Computed values

According to r²SCAN, Sr₂Pd₆P (C2/m) has a volume per atom of 18.5 A^3/atom.
At the HSE06 level, the (100) surface of BaCu2Te2 (Pnma) (ending in Ba over Te, from the bulk band edges) shows an E_vac − E_VBM of 3.84 eV.
According to r²SCAN, Ti₅MoC₆ (C2/m) has an interband ε2 at 3 eV of 25 and an interband ε2 at 5 eV of 12.
According to r2SCAN+rVV10, Pt (110) on Li₃N (10-10) (remark: this method failed a lab check: work of separation) has an ideal work of separation (W_sep) of 2.51 J/m².
According to r²SCAN, Ag2In2SiS6 (Cc) (remark: signs depend on the cell's orientation) has a piezo coefficient d11 of 2.8 pC/N, a piezo coefficient d12 of -1.3 pC/N, a piezo coefficient d13 of -2.5 pC/N, a piezo coefficient d15 of 0.5 pC/N, a piezo coefficient d24 of 5.9 pC/N and a piezo coefficient d26 of -5.8 pC/N.
At the r²SCAN level, zirconium tungsten molybdate (ZrWMoO₈) (R3) shows an electron effective mass in the ab plane of 2.2 mₑ and an electron effective mass along [001] of 7.0 mₑ.
According to r2SCAN+rVV10, I-42d AgInSe2(103) on I-42d AgAlSe2(103) has an ideal work of adhesion of 1.34 J/m², a minimum distance across the interface of 2.38 Å and an interfacial dipole shift of -0.56 eV.
At the HSE06 + spin-orbit coupling level, In0.5625Al0.0625Ga0.375As/AlAs0.1875Sb0.8125 on InP(001) shows a conduction band offset (second layer relative to the first layer) of 0.836 eV, a valence band offset (first layer relative to the second layer) of -0.330 eV, a calculated band gap Eg of the first layer of 0.691 eV and a calculated band gap Eg of the second layer of 1.20 eV.
At the HSE06 + spin-orbit coupling level, electrons in Cu2In2TeS3 (C2) shows a Seebeck coefficient (1e+18 cm⁻³ doping, 600 K) of -331 μV K⁻¹, a Seebeck coefficient (1e+19 cm⁻³ doping, 600 K) of -153 μV K⁻¹ and a Seebeck coefficient (1e+20 cm⁻³ doping, 600 K) of -50 μV K⁻¹.
According to SevenNet-l3i5 (machine-learned potential), CaPtN (P4₂/mmc) has a B0 of 94 GPa.
At the r²SCAN level, SnBiP₂ (R-3m) shows a plasma frequency of 6.80 eV, a root mean square (RMS) electron velocity on the Fermi surface of 9.63 ×10⁵ m/s, a product of resistivity and mean free path of 11.1 ×10⁻¹⁶ Ω m², a ħω_p,min of 6.59 eV, a ħω_p (max) of 7.19 eV and a product of resistivity and electron mean free path along the most favourable axis of 9.91 ×10⁻¹⁶ Ω m².
According to r²SCAN, F interstitial at the graded Si(110)/SiO₂ interface (2D concentration of 1.59×10¹⁴ atoms per cm²) (remark: another sort of site lies lower; a nearly equal site gives another shift; an idealized interface; this method failed its lab check) has an interface segregation energy E_seg with respect to bulk Si of -1.70 eV and an upward shift of the SiO₂ band edges relative to silicon caused by the dopant of 0.23 eV.
According to r²SCAN, elpasolite Rb2NaYF6 (Fm-3m) has a mean Bader basin volume V_Bader of Rb of 25.8 Å3, a mean Bader basin volume V_Bader of Na of 7.7 Å3, a mean Bader basin volume V_Bader of Y of 11.9 Å3 and a mean Bader basin volume V_Bader of F of 16.8 Å3.
According to r²SCAN, YCuSb (R3m) has an enthalpy of formation of -0.83 eV/atom.
At the optB86b-vdW level, In₂Ga₂SSe₃ (R3m) (remark: doubtful: it includes the strain energy of another functional's geometry) shows an enthalpy of formation of -0.52 eV/atom.
According to r2SCAN with HSE06 band edges, tin on the tellurium site in alpha-tellurium dioxide (remark: further charges may be stable) has a ZPL (h⁺ capture at q = -1) of 2.26 eV, a Franck-Condon shift dFC for capture of a hole by a center of charge -1 of 0.99 eV, an average vibrational quantum for hole capture by a center of charge -1 of 49 meV, a lower bound to the Huang-Rhys S factor for hole capture at a centre in charge state -1 of 20.1, a classical activation barrier to radiationless hole capture at a centre of charge -1 of 0.41 eV and an Eem (radiative h⁺ capture, initial charge -1) of 1.27 eV.